Calculated properties

monoclinic Ir-Mn compound Ir₅Mn in Pm, monoclinic, at 4 GPa
functional: PBEsol+DMFT
theoretical energy band gap: 0.0 eV

monoclinic cesium tin iodide Cs₂Sn₃I₈ in C2/m, monoclinic
functional: HSE06
theoretical energy band gap: 2.7 eV

orthorhombic barium scandium oxide Ba₂Sc₂O₅ in Ima2, orthorhombic
functional: GW (G0W0 from r2SCAN)
theoretical energy band gap: 4.6 eV

alpha-V₂O₅ in Pmmn, orthorhombic, +3% biaxial strain in the (100) plane
functional: r2SCAN+rVV10
theoretical energy band gap: 2.3 eV
lab value: unstrained V2O5 (orthorhombic, Pmmn): optical gap = 2.2 eV (single crystal, optical absorption edge)